wurtzite SiGe (P63mc, hexagonal); PBE0-1/3+SOC; unit cell volume 84.63 Å³; number of formula units Z 2
MoF6 (molybdenum fluoride) (P-31m, trigonal); HSE06+D3 (remark: doubtful: two programs disagree under rev-vdW-DF2); unit cell volume (7 atoms) 106.6 Å³
PaNF (R-3m, rhombohedral); DFT (r2SCAN); unit cell volume (hexagonal axes) 261.4 Å³; number of formula units Z 6
RbSc5Te2Se6 (Cm); DFT (PBEsol); unit cell volume (Z = 2) 743.5 Å³; volume per atom 26.55 Å³